Computed values

Task: estimate the r2SCAN+U result for rhodonite (CaMn₄Si₅O₁₅).
Answer: volume of the unit cell (Z = 2) 590.0 Å³

Q: What does DFT-HSE06 give for cubic diplatinum silicide (space group Fm3̄m)?
A: The volume of the unit cell is 183.6 Å³ and the number of formula units Z is 4.